With r²SCAN, we obtain for orthorhombic Hf2N2S (space group Immm) (T = 300 K) a median mean free path Λ of thermal energy carriers of 80 nm, a median vg of heat-carrying phonons of 2.9 km/s and a median phonon lifetime (heat-carrying modes) of 26 ps.
With r2SCAN+U, we obtain for tetragonal Fe2ZnF6 (space group P42/mnm) (T = 300 K) a median mean free path Λ of thermal energy carriers of 17 nm, a median vg of heat-carrying phonons of 2.7 km/s and a median phonon lifetime (heat-carrying modes) of 5.3 ps.
With r²SCAN, we obtain for K3SbO3 (space group P213) (at 300 K) a median mean free path Λ of thermal energy carriers of 11 nm, a median vg of heat-carrying phonons of 1.8 km/s and a median phonon lifetime (heat-carrying modes) of 4.9 ps.
Calculations on orthorhombic YbF3 (T = 600 K) with r²SCAN yield a median mean free path Λ of thermal energy carriers of 7.6 nm, a median vg of heat-carrying phonons of 2.5 km/s and a median phonon lifetime (heat-carrying modes) of 2.6 ps.
With r²SCAN, we obtain for monoclinic Hg2SrO2Cl2 (space group P21/c) (T = 300 K) a median mean free path Λ of thermal energy carriers of 23 nm, a median vg of heat-carrying phonons of 1.5 km/s and a median phonon lifetime (heat-carrying modes) of 14 ps.
With r²SCAN, we obtain for rhombohedral Cr3GaZn2Se8 (space group R-3m) (T = 300 K) a median mean free path Λ of thermal energy carriers of 120 nm, a median vg of heat-carrying phonons of 2.6 km/s and a median phonon lifetime (heat-carrying modes) of 39 ps.
With r2SCAN+rVV10, we obtain for Nd3AgSiSe7 (space group P63) (at 600 K) a median mean free path Λ of thermal energy carriers of 11 nm, a median vg of heat-carrying phonons of 2.0 km/s and a median phonon lifetime (heat-carrying modes) of 5.8 ps.
With r2SCAN+U, we obtain for monoclinic NbCrO4 (space group C2/m) (T = 600 K) a median mean free path Λ of thermal energy carriers of 34 nm, a median vg of heat-carrying phonons of 3.7 km/s and a median phonon lifetime (heat-carrying modes) of 7.1 ps.
With r2SCAN+U+rVV10, we obtain for Mo2O5 (space group Pmmn) (at 300 K) a median mean free path Λ of thermal energy carriers of 34 nm, a median vg of heat-carrying phonons of 3.0 km/s and a median phonon lifetime (heat-carrying modes) of 9.9 ps.
Calculations on hexagonal La2O2Te (space group P63/mmc) (T = 600 K) with r²SCAN yield a median mean free path Λ of thermal energy carriers of 18 nm, a median vg of heat-carrying phonons of 2.4 km/s and a median phonon lifetime (heat-carrying modes) of 7.0 ps.
With r²SCAN, we obtain for Al6Ge5 (space group R-3c) (at 300 K) a median mean free path Λ of thermal energy carriers of 190 nm, a median vg of heat-carrying phonons of 3.0 km/s and a median phonon lifetime (heat-carrying modes) of 44 ps.
With r2SCAN+U, we obtain for tetragonal WTaCaO6 (space group P42nm) (T = 300 K) a median mean free path Λ of thermal energy carriers of 37 nm, a median vg of heat-carrying phonons of 2.9 km/s and a median phonon lifetime (heat-carrying modes) of 10 ps.
With r2SCAN+U, we obtain for La3Ni2O7 (space group Cmcm) (at 300 K) a median mean free path Λ of thermal energy carriers of 2.0 nm, a median vg of heat-carrying phonons of 2.7 km/s and a median phonon lifetime (heat-carrying modes) of 1.0 ps.
With r²SCAN, we obtain for tetragonal Ca4GeP4 (space group P42/nmc) (T = 600 K) a median mean free path Λ of thermal energy carriers of 24 nm, a median vg of heat-carrying phonons of 3.2 km/s and a median phonon lifetime (heat-carrying modes) of 6.7 ps.
Calculations on orthorhombic MgCaSrSbAs (space group Cmc21) (T = 600 K) with r2SCAN+rVV10 yield a median mean free path Λ of thermal energy carriers of 15 nm, a median vg of heat-carrying phonons of 2.1 km/s and a median phonon lifetime (heat-carrying modes) of 5.9 ps.
With r²SCAN, we obtain for monoclinic NbSr2N3 (space group C2/c) (T = 600 K) a median mean free path Λ of thermal energy carriers of 7.3 nm, a median vg of heat-carrying phonons of 2.5 km/s and a median phonon lifetime (heat-carrying modes) of 3.0 ps.
With r²SCAN, we obtain for tetragonal TiHfBa2O6 (space group P4mm) (T = 600 K) a median mean free path Λ of thermal energy carriers of 7.9 nm, a median vg of heat-carrying phonons of 2.9 km/s and a median phonon lifetime (heat-carrying modes) of 3.1 ps.
With r2SCAN+U, we obtain for tetragonal InMnMgO4 (space group P4122) (T = 300 K) a median mean free path Λ of thermal energy carriers of 170 nm, a median vg of heat-carrying phonons of 3.5 km/s and a median phonon lifetime (heat-carrying modes) of 36 ps.
Calculations on Hf2ZrPd4Sb4 (space group I-42m) (at 300 K) with r²SCAN yield a median mean free path Λ of thermal energy carriers of 90 nm, a median vg of heat-carrying phonons of 2.2 km/s and a median phonon lifetime (heat-carrying modes) of 35 ps.
With r2SCAN+rVV10, we obtain for cubic AlIn7As8 (space group F-43m) (T = 600 K) a median mean free path Λ of thermal energy carriers of 130 nm, a median vg of heat-carrying phonons of 2.0 km/s and a median phonon lifetime (heat-carrying modes) of 65 ps.
Calculations on α-LaB3O6 (T = 300 K) with r²SCAN yield a median mean free path Λ of thermal energy carriers of 14 nm, a median vg of heat-carrying phonons of 3.5 km/s and a median phonon lifetime (heat-carrying modes) of 4.6 ps.
Calculations on Ca5Al2Si2N8 (space group Pbcn) (at 600 K) with r²SCAN yield a median mean free path Λ of thermal energy carriers of 14 nm, a median vg of heat-carrying phonons of 4.4 km/s and a median phonon lifetime (heat-carrying modes) of 3.1 ps.
Calculations on FeCo3 (space group Fm-3m) (at 300 K) with r²SCAN yield a median mean free path Λ of thermal energy carriers of 27 nm, a median vg of heat-carrying phonons of 2.5 km/s and a median phonon lifetime (heat-carrying modes) of 11 ps.
Calculations on monoclinic FeRb3O3 (space group C2/m) (T = 300 K) with r2SCAN+U yield a median mean free path Λ of thermal energy carriers of 6.0 nm, a median vg of heat-carrying phonons of 1.9 km/s and a median phonon lifetime (heat-carrying modes) of 3.2 ps.